Computed values

With r²SCAN, we obtain for ordered Cd<sub>0.2</sub>Hg<sub>0.8</sub>S<sub>0.2</sub>Te<sub>0.8</sub> (Imm2, orthorhombic) (keeping the MgHg<sub>4</sub>STe<sub>4</sub> lattice) a mean nearest-neighbour (NN) spacing of 2.751 Å and a mean distance d<sub>avg</sub> of the 4 nearest atoms from the Cd site of 2.700 Å.